Within r²SCAN, Ca5LaZn6 (space group No. 65) is found to have an imaginary dielectric function ε2 (interband only) at 0.5 eV of 101, an imaginary dielectric function ε2 (interband only) at 0.75 eV of 41, an imaginary dielectric function ε2 (interband only) at 1 eV of 21, an imaginary dielectric function ε2 (interband only) at 1.25 eV of 13, an imaginary dielectric function ε2 (interband only) at 1.5 eV of 10 and an imaginary dielectric function ε2 (interband only) at 2 eV of 13.